Calculated properties

Crystal	Functional	Remark	Valence offset (film less substrate) [eV]	Conduction offset (film less substrate) [eV]
film of tetragonal CuGaTe₂ (103) on tetragonal AgAlSe₂ (103)	HSE	not checked against measurements	1.22	0.12